At the r2SCAN level, tetragonal Al2 Sc2 Zn1 in P4/mbm shows a real part ε_1 of the complex permittivity for 633 nm light of -3.0 and an absorptive part ε_2 of the complex permittivity for 633 nm light of 22.